Simulation summary

| crystal | space group | system | method | remark | result |
|---|---|---|---|---|---|
| ZrHfS3Te | P2/m, #10 | Sb_Hf (4-fold site), 1 out of 4 | rVV10 | - | calculated gap between filled and empty levels 0.000 eV |
| Hg3Cd2STe4 | Cm, #8 | neutral V_Te (site 4 of 4), 30 atoms per supercell | DFT-PBEsol | doubtful: it relaxed to a cell whose proportions differ from the given one's by over 8% | calculated gap between filled and empty levels 0.000 eV |
| In7P4As3 | P1 | Si substituting for P (site 4 of 4), 1 in 8 | DFT-PBEsol | - | calculated gap between filled and empty levels 0.000 eV |
| copper(II) selenate | P-1, #2 | F_O (site 2 of 4), 1 out of 24 | DFT-HSE06 | - | calculated gap between filled and empty levels 2.110 eV; net spin moment of the cell 5 μB; largest spin moment on one atom 0.781 μB |
| Mo3WS4Te4 | P-6m2, #187 | neutral V_S (next to 3 W), 48 atoms per supercell | rVV10 | - | calculated gap between filled and empty levels 0.000 eV |